{"formula": "Cr4B6O15", "sg": "P2_1", "xc": "r2SCAN+U", "remark": "the magnetic order is undecided", "maximum atomic magnetic moment μ_max [Bohr magnetons]": 2.37, "net magnetization [T]": 0.00, "FM stabilisation energy against the most favourable competing order [meV per magnetic atom]": -34}
{"formula": "CsFeNiAs2", "sg": "Pmma", "xc": "r2SCAN meta-GGA", "maximum atomic magnetic moment μ_max [Bohr magnetons]": 2.98, "net magnetization [T]": 0.00, "modulus of the electron spin polarization P(EF) [%]": 0.0, "FM stabilisation energy against the most favourable competing order [meV per magnetic atom]": -345}
{"formula": "MnTa2O6", "sg": "R3", "xc": "GGA-PBE", "maximum atomic magnetic moment μ_max [Bohr magnetons]": 4.00, "net magnetization [T]": 0.00, "FM stabilisation energy against the most favourable competing order [meV per magnetic atom]": -19}
{"formula": "FeF3", "sg": "C222_1", "xc": "r2SCAN+U", "maximum atomic magnetic moment μ_max [Bohr magnetons]": 3.86, "net magnetization [T]": 0.00, "FM stabilisation energy against the most favourable competing order [meV per magnetic atom]": -96, "lab value": "FeF3 (R-3c): saturation magnetisation = 0.004 T (300 K, weak net moment of antiferromagnet); FeF3 (pyrochlore, Fd-3m): ordered moment = 3.32 μB (for Fe, neutron diffraction)"}